DFT (r2SCAN) predicts that monoclinic GaAlO$_3$ has a density of 4.89 g/cm³, an energy above competing phases of 2 meV/atom and a cohesive energy of 5.69 eV/atom.